{"compound": "monoclinic Cu2SiS3", "space_group": "Cc", "system": "electrons", "method": "HSE06+SOC", "Seebeck coefficient at 900 K (doping 1e+18 per cm³) [μV/K]": -682, "Seebeck coefficient at 900 K (doping 1e+19 per cm³) [μV/K]": -486, "Seebeck coefficient at 900 K (doping 1e+20 per cm³) [μV/K]": -305, "Seebeck coefficient at 900 K (doping 1e+21 per cm³) [μV/K]": -156}
{"compound": "trigonal RbGeIO6", "space_group": "#149", "system": "conduction-band electrons", "method": "HSE06+SOC", "Seebeck coefficient at 900 K (doping 1e+18 per cm³) [μV/K]": -585, "Seebeck coefficient at 900 K (doping 1e+19 per cm³) [μV/K]": -388, "Seebeck coefficient at 900 K (doping 1e+20 per cm³) [μV/K]": -201, "Seebeck coefficient at 900 K (doping 1e+21 per cm³) [μV/K]": -64}
{"compound": "CdGaSbSe", "space_group": "R3m", "system": "electrons", "method": "HSE06+SOC", "Seebeck coefficient at 900 K (doping 1e+18 per cm³) [μV/K]": -325, "Seebeck coefficient at 900 K (doping 1e+19 per cm³) [μV/K]": -160}
{"compound": "AuInS2", "space_group": "P63/mmc", "system": "holes", "method": "HSE06+SOC", "Seebeck coefficient at 900 K (doping 1e+18 per cm³) [μV/K]": 761, "Seebeck coefficient at 900 K (doping 1e+19 per cm³) [μV/K]": 563, "Seebeck coefficient at 900 K (doping 1e+20 per cm³) [μV/K]": 365, "Seebeck coefficient at 900 K (doping 1e+21 per cm³) [μV/K]": 170}
{"compound": "trigonal La2GeI2", "space_group": "#164", "system": "conduction-band electrons", "method": "HSE06+SOC", "Seebeck coefficient at 900 K (doping 1e+18 per cm³) [μV/K]": -256, "Seebeck coefficient at 900 K (doping 1e+19 per cm³) [μV/K]": -340, "Seebeck coefficient at 900 K (doping 1e+20 per cm³) [μV/K]": -258, "Seebeck coefficient at 900 K (doping 1e+21 per cm³) [μV/K]": -89}
{"compound": "orthorhombic BaLaGaO4", "space_group": "#19", "system": "p-type carriers", "method": "HSE06+SOC", "Seebeck coefficient at 900 K (doping 1e+18 per cm³) [μV/K]": 815, "Seebeck coefficient at 900 K (doping 1e+19 per cm³) [μV/K]": 617, "Seebeck coefficient at 900 K (doping 1e+20 per cm³) [μV/K]": 419, "Seebeck coefficient at 900 K (doping 1e+21 per cm³) [μV/K]": 226}
{"compound": "rhombohedral SrCa6O(PO4)4", "space_group": "#166", "system": "p-type carriers", "method": "r2SCAN+SOC", "remark": "The holes are so heavy that they may hop rather than move in bands, which the calculation assumes", "Seebeck coefficient at 900 K (doping 1e+18 per cm³) [μV/K]": 816, "Seebeck coefficient at 900 K (doping 1e+19 per cm³) [μV/K]": 617, "Seebeck coefficient at 900 K (doping 1e+20 per cm³) [μV/K]": 418, "Seebeck coefficient at 900 K (doping 1e+21 per cm³) [μV/K]": 213}
{"compound": "cubic Mg2HfO4", "space_group": "#227", "system": "conduction-band electrons", "method": "r2SCAN+SOC", "Seebeck coefficient at 900 K (doping 1e+18 per cm³) [μV/K]": -520, "Seebeck coefficient at 900 K (doping 1e+19 per cm³) [μV/K]": -323, "Seebeck coefficient at 900 K (doping 1e+20 per cm³) [μV/K]": -144}
{"compound": "monoclinic Zn2Si2As3P", "space_group": "#5", "system": "p-type carriers", "method": "r2SCAN+SOC", "Seebeck coefficient at 900 K (doping 1e+18 per cm³) [μV/K]": 654, "Seebeck coefficient at 900 K (doping 1e+19 per cm³) [μV/K]": 458, "Seebeck coefficient at 900 K (doping 1e+20 per cm³) [μV/K]": 273, "Seebeck coefficient at 900 K (doping 1e+21 per cm³) [μV/K]": 125}
{"compound": "rhombohedral Ti2FeNiSb2", "space_group": "#160", "system": "conduction-band electrons", "method": "r2SCAN+SOC", "remark": "The undoped crystal's own electrons and holes change the coefficient by 10 μV/K or more up to 10¹⁹ per cm³ at 900 K, and the second set's often at heavier doping and lower temperature too. Those values hang on the gap, and on giving electrons and holes the same relaxation time. HSE06 gives these bands a gap of 1.50 eV", "Seebeck coefficient at 900 K (doping 1e+18 per cm³) [μV/K]": -16, "Seebeck coefficient at 900 K (doping 1e+19 per cm³) [μV/K]": -588, "Seebeck coefficient at 900 K (doping 1e+20 per cm³) [μV/K]": -466, "Seebeck coefficient at 900 K (doping 1e+21 per cm³) [μV/K]": -269}
{"compound": "rhombohedral YAg3S3", "space_group": "#148", "system": "conduction-band electrons", "method": "r2SCAN+SOC", "Seebeck coefficient at 900 K (doping 1e+18 per cm³) [μV/K]": -635, "Seebeck coefficient at 900 K (doping 1e+19 per cm³) [μV/K]": -439, "Seebeck coefficient at 900 K (doping 1e+20 per cm³) [μV/K]": -262, "Seebeck coefficient at 900 K (doping 1e+21 per cm³) [μV/K]": -129}
{"compound": "BaYAgSe2S", "space_group": "Cmcm", "system": "holes", "method": "HSE06+SOC", "Seebeck coefficient at 900 K (doping 1e+18 per cm³) [μV/K]": 645, "Seebeck coefficient at 900 K (doping 1e+19 per cm³) [μV/K]": 448, "Seebeck coefficient at 900 K (doping 1e+20 per cm³) [μV/K]": 260, "Seebeck coefficient at 900 K (doping 1e+21 per cm³) [μV/K]": 115}